orthorhombic AlY₂N (Cmcm, orthorhombic) by r2SCAN → volume of the conventional unit cell (Z = 4) 310.6 Å³